CuAg2Tl3Te3 [No. 189]
functional: r2SCAN+rVV10
magnetic moment: 0.00 μB per formula unit

RaNi2GeP [P4/nmm]
functional: r2SCAN
magnetic moment: 0.00 μB per formula unit

V3O8H [No. 11]
functional: r2SCAN+rVV10
magnetic moment: 0.00 μB per formula unit

Ta2BC [No. 59]
functional: r2SCAN
magnetic moment: 0.00 μB per formula unit